Computed values

Task: estimate the r2SCAN with HSE06 band edges result for the Mo5Si3/Si(111) contact (remark: this method failed its lab check).
Answer: φ_Bn 0.53 eV and φ_Bp 0.59 eV

Task: estimate the r2SCAN+U result for BaCuO2(O2) (P-1).
Answer: bulk modulus 48 GPa

Experiment gives Te (P3121) at ambient pressure a band gap of 0.32 eV (298 K).
Q: What does MS-PBEl give for Te (Pm-3m) (at 3 GPa)?
A: The theoretical bandgap energy is 0.00 eV.

Q: What does r2SCAN+rVV10 give for W17Sb8 (P-3m1) (no spin)?
A: The density ρ is 13.43 g/cm3, the energy of cohesion is 6.37 eV/atom and the total density of states (TDOS) at E_F is 0.513 per eV per atom.

Task: estimate the r2SCAN+rVV10 result for Bi2OF4 (R-3m).
Answer: theoretical bandgap energy 4.49 eV

Q: What does DFT (r2SCAN) give for BaRu(BO3)2 (R-3c)?
A: The magnitude of the Ru quadrupole coupling constant is 234 MHz, the highest ν_NQR(Ru) is 70.2 MHz, the electric field gradient (EFG) V_zz at boron nuclei is 2.67 ×10²¹ V/m², the asymmetry parameter η of the B EFG tensor is 0.00, the magnitude of the B quadrupole coupling constant is 2.62 MHz and the highest ν_NQR(B) is 1.31 MHz.

Q: What does hybrid DFT (HSE06) give for ordered Hg0.5Cd0.5Te (Pbcn)?
A: The theoretical bandgap energy is 1.50 eV.

Q: What does DFT (r2SCAN) give for Ce4N2Se3 (Pnma)?
A: The hole effective mass along a is 40 m_e.

Task: estimate the r2SCAN+rVV10 result for Rb3PtP2 (C2/c).
Answer: Rb 4p orbital occupancy per atom 6.0, rubidium 4p band centre (filled states only, Fermi level at zero) -12.71 eV, Pt 5d orbital occupancy per atom 9.2, platinum 5d band centre (filled states only, Fermi level at zero) -2.82 eV, P 3p orbital occupancy per atom 4.0 and phosphorus 3p band centre (filled states only, Fermi level at zero) -2.98 eV

Q: What does DFT (r2SCAN) give for Mg3Cu2Ga (Fd-3m)?
A: The R(450 nm) is 70 %, the R(550 nm) is 78 %, the R(633 nm) is 78 % and the R(650 nm) is 78 %.

Task: estimate the r2SCAN+rVV10 result for TiMo3S2Te6 (P3m1) (at 1.5 GPa).
Answer: mean atomic volume 23.1 Å^3/atom

Measurements on V2O5 (shcherbinaite, Pmmn) find a density of 3.36 g/cm³ (synthetic).
Q: What does r2SCAN+U+rVV10 give for V2O5 (C2/m)?
A: The density ρ is 3.32 g/cm3 and the decomposition energy (negative if stable) is 51 meV atom⁻¹.

Q: What does DFT (LDA) give for Pt2CuAl (P4/mmm)?
A: The formation energy is -0.71 eV/atom.

Experiment gives Mg2SiO4 (forsterite, Pnma) a Debye temperature of 766 K (from elastic constants, low-temperature limit).
Q: What does DFT (r2SCAN) give for Mg2SiO4 (Fddd)?
A: The highest phonon frequency ω_max is 1049 1/cm, the highest LO phonon frequency at Γ is 1049 1/cm, the average phonon frequency is 449 1/cm, the Debye temperature from the mean phonon frequency is 862 K, the largest frequency gap in the phonon band structure is 194 1/cm and the zero-point energy (ZPE) is 83.6 meV atom⁻¹.

Task: estimate the DFT (r2SCAN) result for Cu2Ag2Au3Zn4 (P-3m1).
Answer: mean atomic volume 15.6 Å^3/atom

Task: estimate the vdW-DF-cx result for BaPb3O4 (P-62c).
Answer: density ρ 8.44 g/cm3 and decomposition energy (negative if stable) -3 meV atom⁻¹